optB88-vdW run on HfAlC2 [P4/mmm], (110) surface, 9.0 Å film finished: calculated energy gap = 0.00 eV